First-principles data

DFT-r2SCAN run on Sr2IrPtAl4 (space group Amm2) finished: width of the hyperbolic region = 0.00 eV, average imaginary part of the interband relative permittivity (800–2500 nm) = 29
DFT-r2SCAN run on tetragonal ScMgMo (space group #129) finished: width of the hyperbolic region = 0.00 eV, average imaginary part of the interband relative permittivity (800–2500 nm) = 48
DFT-r2SCAN run on tetragonal Tb2CoGa8 (space group #123) finished: width of the hyperbolic region = 0.00 eV, average imaginary part of the interband relative permittivity (800–2500 nm) = 37
DFT-r2SCAN run on tetragonal Sr2Pt3GaAl4 (space group #115) finished: width of the hyperbolic region = 0.00 eV, average imaginary part of the interband relative permittivity (800–2500 nm) = 35
DFT-r2SCAN run on tetragonal SrNi6As2 (space group #123) finished: width of the hyperbolic region = 0.00 eV, average imaginary part of the interband relative permittivity (800–2500 nm) = 39
DFT-r2SCAN run on tetragonal La6Ag3N2 (space group #139) finished: width of the hyperbolic region = 0.00 eV, average imaginary part of the interband relative permittivity (800–2500 nm) = 33
DFT-r2SCAN run on monoclinic La3Pt4Ga7 (space group #12) finished: width of the hyperbolic region = 0.00 eV, average imaginary part of the interband relative permittivity (800–2500 nm) = 49
DFT-r2SCAN run on tetragonal Pd2Te (space group #139) finished: width of the hyperbolic region = 0.00 eV, average imaginary part of the interband relative permittivity (800–2500 nm) = 13